crystal, symmetry, method, result
Ti₄Pb₅O₁₃, C2, r²SCAN+rVV10, unit cell volume (44 atoms) 572.4 Å³
AlGaO₃, Pm3̄m, MACE-MPA-0 (machine-learned potential), unit cell volume 51.13 Å³; number of atoms in the cell 5